tetragonal CrRu₈ (No. 139) / DFT (r2SCAN) / stiffness matrix element C33 473.9 GPa / stiffness matrix element C44 238.3 GPa / Voigt-Reuss-Hill Poisson ratio ν_VRH 0.273 / longitudinal wave velocity of the polycrystalline aggregate 6.846 km/s / polycrystalline shear wave velocity 3.826 km/s / Debye temperature (elastic) 534.4 K
CaVAs2O8 (C2/m) / EV93 / largest on-site spin moment 0.988 Bohr magnetons
tetragonal iron disilicide, In dopant on a Si site, substitution level 1/16 / DFT (PBEsol) / energy of substitution 1.68 eV
monoclinic C₂₂H₁₂N₂ (No. 14) / r2SCAN+rVV10 / electric field gradient V_zz at N -9.75 ×10²¹ V/m² / EFG asymmetry parameter η at the N site 0.29 / magnitude of C_Q(N) 4.82 MHz / highest ν_NQR(N) 3.97 MHz
rhombohedral Pb₂ZrTaO₆ (No. 160) / DFT (PBEsol) (remark: without LO-TO splitting) / maximum zone-center phonon frequency (no LO-TO splitting) 800 cm-1
Nb3B4 (Immm), at 300 K / DFT (r2SCAN) (remark: metallic, and in good metals electrons carry most of the heat; the lattice part leaves out scattering by electrons, so may be too high) / carrier thermal conductivity at 300 K according to the Wiedemann–Franz law 74 W/(m·K) / phonon thermal conductivity along the a axis 100 W/(m·K) / phonon thermal conductivity along b 98 W/(m·K) / lattice thermal conductivity along [001] 62 W/(m·K); vs experimental value: thermal conductivity 20.5 W/(m K) (300 K)
Mo₂GaC MAX phase (No. 194) / DFT (r2SCAN) / net magnetization 0.00 μB/atom
tetragonal ScRu₄ZnGa₂ (No. 123) / DFT (r2SCAN) / intraband plasma frequency 5.02 eV / r.m.s. Fermi speed 4.23 ×10⁵ m/s / ρ_0 × λ 9.00 ×10⁻¹⁶ Ω m² / lowest free-carrier plasma energy 4.64 eV / plasma frequency along the direction where it is highest 5.20 eV / product of resistivity and electron mean free path along the most favourable axis 8.31 ×10⁻¹⁶ Ω m²
cubic Ba₆ZrO₈ (No. 225), electrons as charge carriers / r2SCAN+SOC / S at carrier concentration 1e+18 cm⁻³ and T = 900 K -682 μV K⁻¹ / S at carrier concentration 1e+19 cm⁻³ and T = 900 K -485 μV K⁻¹ / S at carrier concentration 1e+20 cm⁻³ and T = 900 K -298 μV K⁻¹ / S at carrier concentration 1e+21 cm⁻³ and T = 900 K -147 μV K⁻¹
grattarolaite (Fe₃O₃(PO₄)), absolute temperature 600 K / r2SCAN+U / wavenumber below which vibrational modes carry 50% of the heat current 76 cm-1 / wavenumber below which vibrational modes carry 90% of the heat current 262 cm-1
trigonal Mg₃Si₂O₅(OH)₄ (No. 157) / r2SCAN+rVV10 / D_calc 2.62 g/cc / energy above the convex hull of competing phases -6 meV/atom / cohesive energy per atom 5.24 eV/atom; vs experimental value: density 2.57 g/cm³ (lizardite, average specific gravity of natural mineral)
tetragonal CrCu₂Pd (No. 123) / MACE-MPA-0 (machine-learned potential) / lowest optical phonon frequency at Γ (imaginary shown as negative) 135.6 cm-1